| crystal | space group | method | result |
|---|---|---|---|
| As2 Ca1 Zn1 | P4/nmm | r²SCAN | principal EFG component V_zz at the Ca site 0.03 ×10²¹ V/m²; principal EFG component V_zz at the Zn site -1.02 ×10²¹ V/m²; asymmetry parameter η of the Zn EFG tensor 0.00; Zn quadrupolar coupling constant C_Q (absolute value) 3.00 MHz; Zn NQR frequency ν_NQR (highest line) 0.901 MHz |
| I8 Mg3 Sr1 | R-3m | r²SCAN+rVV10 | principal EFG component V_zz at the Sr site 1.10 ×10²¹ V/m²; asymmetry parameter η of the Sr EFG tensor 0.00; Sr quadrupolar coupling constant C_Q (absolute value) 8.08 MHz; Sr NQR frequency ν_NQR (highest line) 1.35 MHz; principal EFG component V_zz at the Mg site -0.26 ×10²¹ V/m²; asymmetry parameter η of the Mg EFG tensor 0.71 |
| C10H12Br6N4O | Fdd2 | r²SCAN+rVV10 | principal EFG component V_zz at the O site -12.1 ×10²¹ V/m²; asymmetry parameter η of the O EFG tensor 0.82; O quadrupolar coupling constant C_Q (absolute value) 7.48 MHz; O NQR frequency ν_NQR (highest line) 2.04 MHz |
| Cs2LiCuF6 | P-3m1 | r²SCAN | principal EFG component V_zz at the Cs site 4.79 ×10²¹ V/m²; asymmetry parameter η of the Cs EFG tensor 0.00; Cs quadrupolar coupling constant C_Q (absolute value) 0.398 MHz; Cs NQR frequency ν_NQR (highest line) 0.085 MHz; principal EFG component V_zz at the Li site 0.095 ×10²¹ V/m²; asymmetry parameter η of the Li EFG tensor 0.00 |
| Fe2 Ir6 Ru1 | P-1 | r²SCAN | principal EFG component V_zz at the Fe site 0.30 ×10²¹ V/m²; asymmetry parameter η of the Fe EFG tensor 0.54; principal EFG component V_zz at the Ru site 3.67 ×10²¹ V/m²; Ru quadrupolar coupling constant C_Q (absolute value) 40.8 MHz; Ru NQR frequency ν_NQR (highest line) 10.8 MHz |
| Sc4IrAl12 | Im-3m | r²SCAN | principal EFG component V_zz at the Sc site 2.23 ×10²¹ V/m²; asymmetry parameter η of the Sc EFG tensor 0.00; Sc quadrupolar coupling constant C_Q (absolute value) 11.9 MHz; Sc NQR frequency ν_NQR (highest line) 2.54 MHz; principal EFG component V_zz at the Ir site 0.00 ×10²¹ V/m² |
| Ca3 Ga1 P1 | Pnma | r²SCAN+rVV10 | principal EFG component V_zz at the Ga site 7.35 ×10²¹ V/m²; asymmetry parameter η of the Ga EFG tensor 0.99; Ga quadrupolar coupling constant C_Q (absolute value) 30.4 MHz; Ga NQR frequency ν_NQR (highest line) 17.5 MHz; principal EFG component V_zz at the P site -1.17 ×10²¹ V/m²; asymmetry parameter η of the P EFG tensor 0.91 |
| cubic PbTiO3 | Pm-3m | r²SCAN | principal EFG component V_zz at the Pb site 0.00 ×10²¹ V/m²; principal EFG component V_zz at the Ti site 0.00 ×10²¹ V/m²; principal EFG component V_zz at the O site 0.87 ×10²¹ V/m²; asymmetry parameter η of the O EFG tensor 0.00; O quadrupolar coupling constant C_Q (absolute value) 0.536 MHz; O NQR frequency ν_NQR (highest line) 0.161 MHz |
| Au1 Nb1 Pd1 Rh1 | I-4m2 | r²SCAN | principal EFG component V_zz at the Nb site -1.27 ×10²¹ V/m²; asymmetry parameter η of the Nb EFG tensor 0.00; Nb quadrupolar coupling constant C_Q (absolute value) 9.84 MHz; Nb NQR frequency ν_NQR (highest line) 1.64 MHz; principal EFG component V_zz at the Rh site 0.71 ×10²¹ V/m²; asymmetry parameter η of the Rh EFG tensor 0.00 |
| Sr2Rh3Ga | R-3m | r²SCAN | principal EFG component V_zz at the Sr site 1.69 ×10²¹ V/m²; asymmetry parameter η of the Sr EFG tensor 0.00; Sr quadrupolar coupling constant C_Q (absolute value) 12.5 MHz; Sr NQR frequency ν_NQR (highest line) 2.08 MHz; principal EFG component V_zz at the Rh site -7.95 ×10²¹ V/m²; asymmetry parameter η of the Rh EFG tensor 0.41 |
| A15 Zr3Sn | - | r²SCAN | principal EFG component V_zz at the Zr site 8.30 ×10²¹ V/m²; asymmetry parameter η of the Zr EFG tensor 0.00; Zr quadrupolar coupling constant C_Q (absolute value) 35.3 MHz; Zr NQR frequency ν_NQR (highest line) 10.6 MHz; principal EFG component V_zz at the Sn site 0.00 ×10²¹ V/m² |
| YSc2Ag | Pnma | r²SCAN | principal EFG component V_zz at the Ag site 9.85 ×10²¹ V/m²; asymmetry parameter η of the Ag EFG tensor 0.55 |